Simulation summary

- triclinic AcSi$_7$P$_{10}$ (P1, triclinic): DFT (r2SCAN) N(E$_F$) with SOC 0.22 per eV per atom
- TlReCl6 (R-3): r2SCAN+rVV10 N(E$_F$) with SOC 0.45 per eV per atom
- monoclinic Co$_3$Rh$_2$Pt$_2$ (C2/m, monoclinic): DFT (r2SCAN) N(E$_F$) with SOC 0.94 per eV per atom, SOC-corrected cohesive energy 5.01 eV per atom
- monoclinic Cu$_2$MgTe$_3$ (P2$_1$/m, monoclinic): r2SCAN+rVV10 N(E$_F$) with SOC 0.27 per eV per atom
- tetragonal LaPd$_2$BiAs (P4/nmm, tetragonal): DFT (r2SCAN) N(E$_F$) with SOC 0.33 per eV per atom
- Sr2SnSb2 (P4/mbm): r2SCAN+rVV10 N(E$_F$) with SOC 0.49 per eV per atom
- cubic PdPtAgBi (F$\bar{4}$3m, cubic): DFT (r2SCAN) N(E$_F$) with SOC 0.45 per eV per atom
- orthorhombic Ag$_2$InSnS$_4$ (Pmn2$_1$, orthorhombic): r2SCAN+rVV10 N(E$_F$) with SOC 0.19 per eV per atom
- RhNb3Te6 (P6322): DFT (r2SCAN) N(E$_F$) with SOC 0.69 per eV per atom
- tetragonal Ti$_4$WGe$_3$ (I4/mcm, tetragonal): DFT (r2SCAN) N(E$_F$) with SOC 0.46 per eV per atom
- MgNiPt4Ga2 (P4/mmm): DFT (r2SCAN) N(E$_F$) with SOC 0.21 per eV per atom
- monoclinic Ca$_3$Ga$_2$Sn$_4$ (C2/m, monoclinic): DFT (r2SCAN) N(E$_F$) with SOC 0.37 per eV per atom
- Hf2AsP (P63/mmc): DFT (r2SCAN) N(E$_F$) with SOC 0.23 per eV per atom
- tetragonal Au$_4$Ge (P4/nbm, tetragonal): DFT (r2SCAN) N(E$_F$) with SOC 0.23 per eV per atom
- TiFeIr6 (P4/mmm): DFT (r2SCAN) N(E$_F$) with SOC 0.75 per eV per atom, SOC-corrected cohesive energy 6.38 eV per atom
- tetragonal Hf$_2$FeNiIr$_2$Al$_2$ (P$\bar{4}$m2, tetragonal): DFT (r2SCAN) N(E$_F$) with SOC 0.35 per eV per atom, SOC-corrected cohesive energy 5.93 eV per atom
- trigonal FeAuSn$_2$ (P$\bar{3}$m1, trigonal): DFT (r2SCAN) N(E$_F$) with SOC 0.41 per eV per atom
- orthorhombic NaPtPb$_2$ (Cmcm, orthorhombic): DFT (r2SCAN) N(E$_F$) with SOC 0.36 per eV per atom
- Ti4WIr3 (P4/mmm): DFT (r2SCAN) N(E$_F$) with SOC 0.77 per eV per atom, SOC-corrected cohesive energy 6.39 eV per atom
- cubic Ba$_2$Au$_6$ZnSi (Fm$\bar{3}$m, cubic): DFT (r2SCAN) N(E$_F$) with SOC 0.25 per eV per atom
- rhombohedral TlMo$_6$Se$_8$ (R$\bar{3}$, rhombohedral): DFT (r2SCAN) N(E$_F$) with SOC 0.59 per eV per atom
- Ir2Al9 (P21/c): DFT (r2SCAN) N(E$_F$) with SOC 0.21 per eV per atom, SOC-corrected cohesive energy 4.64 eV per atom
- rhombohedral Y$_3$Ag$_3$SbS$_8$ (R$\bar{3}$m, rhombohedral): DFT (r2SCAN) N(E$_F$) with SOC 0.16 per eV per atom
- orthorhombic ScIr$_6$Ga$_5$ (Cmmm, orthorhombic): DFT (r2SCAN) N(E$_F$) with SOC 0.28 per eV per atom
- tetragonal La$_2$AuGa$_4$Al$_3$ (P$\bar{4}$m2, tetragonal): DFT (r2SCAN) N(E$_F$) with SOC 0.22 per eV per atom
- rhombohedral Sc$_4$Zn$_3$Sn (R$\bar{3}$m, rhombohedral): DFT (r2SCAN) N(E$_F$) with SOC 0.67 per eV per atom
- rhombohedral La$_6$BiO$_{12}$ (R$\bar{3}$, rhombohedral): DFT (r2SCAN) N(E$_F$) with SOC 0.52 per eV per atom
- CaPt2AlGe (P4/nmm): DFT (r2SCAN) N(E$_F$) with SOC 0.56 per eV per atom
- cubic HfTiMoNi (F$\bar{4}$3m, cubic): DFT (r2SCAN) N(E$_F$) with SOC 0.47 per eV per atom
- orthorhombic Bi$_3$IrO$_7$ (Cmcm, orthorhombic): DFT (r2SCAN) N(E$_F$) with SOC 0.30 per eV per atom
- EuIr2Ga8 (Pbam): DFT (r2SCAN) N(E$_F$) with SOC 0.23 per eV per atom
- hexagonal Mn$_4$Sb$_3$As (P$\bar{6}$m2, hexagonal): DFT (r2SCAN) N(E$_F$) with SOC 0.45 per eV per atom